[HSE06] TlGaSe2 (space group I4/mcm): total magnetic moment = 0.00 μB per formula unit
[r2SCAN] scandium ruthenium boride (ScRu2B3) (space group Cmcm, no. 63): total magnetic moment = 0.08 μB per formula unit
[r2SCAN] cobalt beryllium oxide (CoBe3O) (space group P-4m2, no. 115): total magnetic moment = 0.00 μB per formula unit
[optB88-vdW] indium chromium nickel selenide (InCr4NiSe8) (space group F-43m, no. 216) (remark: doubtful; other calculations of this phase find no net moment): total magnetic moment = 10.86 μB per formula unit
[PBEsol] NbCu7 intermetallic (space group Fm-3m, no. 225) (remark: doubtful): total magnetic moment = 1.56 μB per formula unit
[PBEsol] lithium magnesium boride (LiMg6B2) (space group P-6m2, no. 187): total magnetic moment = 0.00 μB per formula unit
[PBEsol] CoAl4 (space group R-3m) (remark: another spin order may be lower): total magnetic moment = 0.54 μB per formula unit
[HSE06] Cs3RhO4 (space group I4/mmm) (remark: another spin order may be lower): total magnetic moment = 2.0 μB per formula unit
[r2SCAN] barium silver oxide (Ba2AgO3) (space group Immm, no. 71): total magnetic moment = 0.00 μB per formula unit
[r2SCAN] calcium vanadium oxide (Ca2V2O7) (space group P-1, no. 2): total magnetic moment = 0.00 μB per formula unit
[r2SCAN] LaIrGa intermetallic (space group P4/nmm, no. 129): total magnetic moment = 0.00 μB per formula unit
[PBEsol] LiTi2Fe2Rh4Ge3 (space group P-3m1): total magnetic moment = 0.00 μB per formula unit
[r²SCAN+U] thallium vanadium fluoride (Tl2VF6) (space group Immm, no. 71): total magnetic moment = 1.00 μB per formula unit
[r²SCAN+U] potassium plutonium fluoride (K2PuF7) (space group C2/c, no. 15): total magnetic moment = 3.0 μB per formula unit
[r2SCAN] lead magnesium osmium oxide (Pb2MgOsO6) (space group I4/m, no. 87) (remark: the magnetic order is undecided): total magnetic moment = 0.00 μB per formula unit
[r²SCAN+rVV10] ZrNbS3 (space group P1): total magnetic moment = 0.00 μB per formula unit